Simulation summary

Au$_{4}$Sc in #87
functional: SG4
volume of the conventional unit cell: 171.8 Å³
number of atoms in the cell: 10
volume per atom: 17.18 Å³